formula	space group	method	ε″ (interband, 0.5 eV)	ε″ (interband, 0.75 eV)	ε″ (interband, 1 eV)	ε″ (interband, 1.25 eV)	ε″ (interband, 1.5 eV)	ε″ (interband, 2 eV)
VCrFeGe	F-43m	DFT-r2SCAN	16	22	30	18	15	31
intermetallic ZrBi3	Cmcm, orthorhombic	r2SCAN+rVV10	53	41	41	43	32	30
intermetallic Sr2Rh5Bi4	Fmmm, orthorhombic	DFT-r2SCAN	62	49	25	18	17	15
intermetallic CaRhZn2Ga	Imm2, orthorhombic	DFT-r2SCAN	113	52	30	22	16	11
calcium silver silicide CaAgSi	P-6m2, hexagonal	DFT-r2SCAN	9.9	17	7.6	7.8	18	16
intermetallic TlBi2	P6/mmm, hexagonal	r2SCAN+rVV10	46	46	38	23	20	15
intermetallic Ru2PdGa4	I4/mmm, tetragonal	DFT-r2SCAN	63	26	22	24	17	10
Zr2IrCu	P21/m	DFT-r2SCAN	72	58	41	33	26	20